Cs3La2PaSe6 in C2/m by r2SCAN+rVV10 → net moment 0.00 μB per atom
HgAlSbTe in Pmm2 by DFT-r2SCAN → net moment 0.00 μB per atom
LiGdCu6O8 in P2/m by r2SCAN+U → net moment 0.00 μB per atom
trigonal CrTiSiC3 in P3m1, no. 156, on the lattice of WTiSiC3 by DFT-PBEsol → net moment 0.30 μB per atom
SnSiMn6Ge4 in P6/mmm by DFT-PBEsol → net moment 0.91 μB per atom
tetragonal Hf4CoGa in I422, no. 97 by DFT-r2SCAN → net moment 0.09 μB per atom
orthorhombic Ti2Cu3 in Cmcm, no. 63 by DFT-r2SCAN → net moment 0.00 μB per atom
tetragonal Mg3MoPt12 in P4/mmm, no. 123 by DFT-r2SCAN → net moment 0.00 μB per atom
tetragonal Sc7As3 in I4/mcm, no. 140 by DFT-r2SCAN (remark: the magnetic order is undecided) → net moment 0.00 μB per atom
double perovskite Cs2NaFeCl6 in Fm-3m, no. 225 by r2SCAN+D3 (remark: in its own antiferromagnetic order) → net moment 0.00 μB per atom
Ti2SnO4 in Cmmm by r2SCAN+U+rVV10 (remark: the magnetic order is undecided) → net moment 0.01 μB per atom
orthorhombic EuCN2 in Pnma, no. 62 by DFT-r2SCAN → net moment 1.75 μB per atom
cubic Y7Hf in Fm-3m, no. 225 by DFT-r2SCAN → net moment 0.00 μB per atom
TaVNi in Imma by DFT-r2SCAN → net moment 0.27 μB per atom
monoclinic LuV2O6 in C2/m, no. 12 by DFT-HSE06 → net moment 0.00 μB per atom
monoclinic CoNi3Mn2 in P2/m, no. 10 by vdW-DF (remark: not the ground state) → net moment 1.32 μB per atom
Sc3CS2 in C2/m by DFT-r2SCAN → net moment 0.00 μB per atom
orthorhombic SrZn2O3 in Immm, no. 71 by PBE0 → net moment 0.00 μB per atom
cubic MnZr4S8 in F-43m, no. 216 by DFT-r2SCAN → net moment 0.00 μB per atom
monoclinic CuMn2SnCl8 in P2/m, no. 10 by r2SCAN+U → net moment 0.75 μB per atom
Ni2Pt5Zn in Pbam by DFT-r2SCAN → net moment 0.34 μB per atom
orthorhombic TcF6 by r2SCAN+rVV10 → net moment 0.14 μB per atom
gillespite I (BaFeSi4O10) by PBE0 (remark: in its own antiferromagnetic order) → net moment 0.00 μB per atom
monoclinic Mg2ZnNiO4 in Pm, no. 6 by DFT (LDA) → net moment 0.25 μB per atom